First-principles data

## monoclinic SnO2 in C2
DFT-LDA results
conventional cell volume (Z = 8): 635.8 Å³

## trigonal Ga2PBi in P3m1
GGA-PBEsol results
volume of the unit cell: 101.9 Å³
number of atoms in the cell: 4

## tetragonal BaPd2Sb2 in I4/mmm
SG4 results
volume of the unit cell: 239.8 Å³
number of atoms in the cell: 10

## rhombohedral Al5N2As3 in R3m
r2SCAN+SOC results
cell volume (hexagonal axes): 521.7 Å³
number of atoms in the cell: 30